{"formula": "rhombohedral NaCu4S3", "sg": "R-3m", "xc": "r2SCAN", "total magnetic moment per atom [μB/atom]": 0.00}